Calculated properties

alpha-cristobalite SiO2; HSE06; calculated Eg 7.51 eV; vs lab value: SiO2 (phase not stated): band gap 9.0 eV (indirect)
CaFeV(P2O7)2 (space group P1); r2SCAN+U; principal component of the electric field gradient at the vanadium site -6.45 ×10²¹ V/m²; EFG asymmetry parameter η at the V site 0.33; V quadrupolar coupling magnitude 8.11 MHz; highest pure quadrupole resonance frequency of vanadium 1.72 MHz
ZrTi3P2Se4 (space group Pm); r2SCAN+D3(BJ); mean atomic volume 19.8 Å^3/atom
colquiriite-type LiCaNiF6, at 300 K; r2SCAN+U; a-axis lattice thermal conductivity of a single 100 nm grain 2.9 W m⁻¹ K⁻¹; single-grain lattice thermal conductivity κl (b axis, 100 nm grain) 2.9 W m⁻¹ K⁻¹; lattice thermal conductivity κL of an individual 100 nm crystallite along the c axis 3.0 W m⁻¹ K⁻¹
Mg2Ge2PBi3 (space group C2), +6.75% shear strain between [001] and [010]; PBEsol (remark: doubtful: differences from other cells or methods may come from unequal k-meshes, smearings or other settings); lowest q = 0 optical phonon frequency ν_opt (minus sign if imaginary) 28.51 cm^-1
TiV6Mo5 (space group Cmmm); r2SCAN; average QTAIM charge of Ti 1.02 e; average QTAIM charge of V 0.52 e; average QTAIM charge of Mo -0.82 e
ThCoSn (space group P-62m), (0001) surface, ending in Th3Co over Co2Sn3; r2SCAN; work function Φ 3.20 eV
Li4Hg2Al2SiS9 (space group C2); r2SCAN; B0 46 GPa
irarsite (IrAsS) (space group P2_13); HSE06; calculated direct gap Eg^dir 2.91 eV; calculated Eg (with SOC) 2.34 eV
Sr5Pu3O12 (space group P-62m); r2SCAN; net magnetization 0.50 Bohr magnetons per atom
ZrTiSi (space group P4/nmm); r2SCAN; net magnetization 0.00 Bohr magnetons per atom
Ca2MgPd2 (space group Immm), +1.6% biaxial strain in the (001) plane; PBEsol; lowest q = 0 optical phonon frequency ν_opt (minus sign if imaginary) 96.83 cm^-1
MoBr3 (space group R-3c); r2SCAN+U+rVV10; B0 40 GPa
RhPt5Zn4 (space group P4/mmm); r2SCAN; ε″ (interband, 0.5 eV) 84; ε″ (interband, 0.75 eV) 76; ε″ (interband, 1 eV) 34; ε″ (interband, 1.25 eV) 23; ε″ (interband, 1.5 eV) 19; ε″ (interband, 2 eV) 19
Ba2Co(BO3)2 (space group C2/m); r2SCAN+U shifted to the HSE06 gap; long-wavelength refractive index 1.78; ε_inf 3.18; index of refraction n for 589 nm light 1.81; Δn(λ → ∞) 0.037; birefringence at 589 nm 0.039; Abbe no. 52
BaZnSi3P4 (space group P2_1/m); vdW-DF-cx; heat of formation -0.43 eV/atom
Cd2ZnTe3 (space group Cc), point defect V_Te, site 4a at 0.14 0.08 0.38; HSE06 (remark: further charges may be stable); transition level ε(2+/0) measured from the VBM 0.90 eV; transition level ε(2+/0) measured down from the CBM 0.87 eV; transition level ε(0/2−) measured from the VBM 1.61 eV; transition level ε(0/2−) measured down from the CBM 0.16 eV
HfS2 (space group P2_1/c); PBEsol; lowest q = 0 optical phonon frequency ν_opt (minus sign if imaginary) 73.29 cm^-1
NaPaTiO5 (space group C2/c); r2SCAN shifted to the HSE06 gap; index of refraction at 15° to the a-axis for a wavelength of 589 nm 1.86; refractive index along the b axis at 589 nm 1.89; principal index of refraction at λ = 589 nm with vibration direction 12° from c 1.89
(001)-oriented Zr2CuSb3 surface (space group P-4m2); r2SCAN+rVV10; work function Φ 4.71 eV
Sr2SeF2 (space group I4/mmm); r2SCAN; dE_g/dP 38.1 meV/GPa; calculated dE_g/d ln V -2.10 eV; calculated volume deformation potential of the minimum direct band gap -1.70 eV; B 55.2 GPa
Zn4SeTe3 (space group P4/mmm); TASK; calculated Eg 0.00 eV
VRh2 (space group I4/mmm); MACE-MPA-0 (machine-learned potential) (remark: without LO-TO splitting); ω_max(Γ) 245 cm^-1
Cs2TeCl4Br2 (space group I4/mmm), (100) surface, 7.5 Å film; HISS; E_vac − E_VBM 7.08 eV